Calculated properties

When the (100) face of elemental bismuth-V (Bi termination above Bi) is calculated with r2SCAN+rVV10, the tensile surface stress averaged over directions is 0.3 N/m.
When the (100) face of FeMoTa4 (P4/mmm) (half a layer of Ta2Mo termination above Ta2Fe) is calculated with r2SCAN, the tensile surface stress averaged over directions is 2.3 N/m.
When the (10-2) face of thulium pentaphosphide (TmP5) (P21/m) (half a layer of P termination above TmP2) is calculated with r2SCAN (remark: 4f levels left out), the tensile surface stress averaged over directions is 0.3 N/m.
We ran r2SCAN on the (103) face of V2TiC2 (Immm) (V termination above TiC2) and found that its tensile surface stress averaged over directions is 3.1 N/m.
When the (110) surface of YbC2 (I4/mmm) (ending in YbC2 over YbC2) is calculated with r2SCAN, the tensile surface stress averaged over directions is 0.8 N/m.
When the (111) surface of Ba6Sn2NF (Fm-3m) (ending in half a plane of F over Ba3Sn) is calculated with r2SCAN+rVV10, the tensile surface stress averaged over directions is 0.2 N/m.
When the (001) face of SrCoAsO5H (P212121) (CoH termination above 3 O) is calculated with r2SCAN+U, the tensile surface stress averaged over directions is 1.0 N/m.
We ran r2SCAN on the (410) face of MoVAlO7 (Pnma) (O termination above O and 2 O) and found that its tensile surface stress averaged over directions is 0.7 N/m.